With WC, we obtain for Ga substituting for Hg in MgHgZn2Te4 [I-4] (1 in 4) a calculated gap between the highest occupied and lowest unoccupied levels of 0.000 eV.